Computed values

Na8Se3S (Pm-3m, No. 221); PBEsol; conventional cell volume 300.0 Å³; number of atoms in the cell 12
BeNi2 (I4/mmm, No. 139); r2SCAN; conventional cell volume 55.50 Å³; number of atoms in the cell 6
K3TiMnFeAs4 (Aem2); r2SCAN+rVV10; conventional cell volume (Z = 4) 1114 Å³; volume per atom 27.85 Å³
Pu2KRbCl8 (P2/m, No. 10); r2SCAN+rVV10; conventional cell volume 396.1 Å³; number of atoms in the cell 12; volume per atom 33.01 Å³
PdFeF5 (C2221, No. 20); r2SCAN+U; conventional cell volume (Z = 4) 358.1 Å³
monoclinic Cu2GeS3 (Cc); SevenNet-0 (machine-learned potential); conventional cell volume 450.6 Å³; number of formula units Z 4; volume per atom 18.77 Å³
TiSc2O5 (Cmc21, No. 36); r2SCAN+U; conventional cell volume 400.0 Å³; number of formula units Z 4
Nb5Ge2Sb (I4/mcm); r2SCAN; conventional cell volume 563.2 Å³; number of atoms in the cell 32
ZnCaNI (P63mc, No. 186); r2SCAN; conventional cell volume 160.4 Å³; number of formula units Z 2
MnTlBr3 (Pnma, No. 62); r2SCAN+U; conventional cell volume 590.4 Å³; number of atoms in the cell 20
Be17Fe2 (R-3m, No. 166); r2SCAN; conventional cell volume (hexagonal axes, 57 atoms) 464.6 Å³; volume per atom 8.150 Å³
YScSi3 (Cmcm); r2SCAN; conventional cell volume (20 atoms) 370.8 Å³
Al2B2PAs3 (Cm, No. 8); PBEsol; conventional cell volume 276.8 Å³; number of atoms in the cell 16; volume per atom 17.30 Å³
CaRbAs (P4/nmm, No. 129); r2SCAN+rVV10; conventional cell volume 206.3 Å³; number of atoms in the cell 6
Pb2ZrSnO7 (C2, No. 5); HSE06; conventional cell volume (22 atoms) 301.9 Å³
AlHgCdAgS4 (Ama2, No. 40); HSE06; conventional cell volume 761.6 Å³; number of atoms in the cell 32
Zn7Sr2 (R-3m, No. 166); r2SCAN; conventional cell volume (hexagonal axes, 54 atoms) 1055 Å³
C11H9BrN2O2 (P-1); r2SCAN+rVV10; conventional cell volume (Z = 2) 509.5 Å³
Yb2La2Se5S (Cm, No. 8); PBEsol; conventional cell volume 507.7 Å³; number of formula units Z 2
SnCu4Ca (F-43m, No. 216); r2SCAN; conventional cell volume 370.8 Å³; number of formula units Z 4
MnZrP (Pnma, No. 62); PBE; conventional cell volume (12 atoms) 175.7 Å³; volume per atom 14.64 Å³
Rb2AsOF5 (I4mm); r2SCAN+D4; conventional cell volume 308.1 Å³; number of formula units Z 2; volume per atom 17.12 Å³
NbMo2W (P4/mmm); PBEsol; conventional cell volume (4 atoms) 63.53 Å³
NbAlCSi (R3m, No. 160); PBEsol; conventional cell volume (hexagonal axes, 12 atoms) 157.0 Å³; volume per atom 13.09 Å³
Co4GeSi (P-6m2, No. 187); PET-OMat-S (machine-learned potential); conventional cell volume 66.85 Å³; number of atoms in the cell 6
MgSc3In (Cmcm); r2SCAN; conventional cell volume 461.9 Å³; number of formula units Z 4
Mg3ZnSe4 (P-43m); PBEsol; conventional cell volume 201.5 Å³; number of formula units Z 1
Ba4AsBiO (I4mm); PBEsol; conventional cell volume 480.4 Å³; number of atoms in the cell 14
NiRuTiHf (P4mm, No. 99); r2SCAN; conventional cell volume 60.39 Å³; number of formula units Z 1
InCa4O5 (I4/m, No. 87); PBEsol; conventional cell volume (20 atoms) 276.2 Å³; volume per atom 13.81 Å³
orthorhombic SnTi3; r2SCAN+D3(BJ); conventional cell volume 279.1 Å³; number of formula units Z 4
OCl2 (I41/amd, No. 141); rev-vdW-DF2; conventional cell volume 494.6 Å³; number of formula units Z 8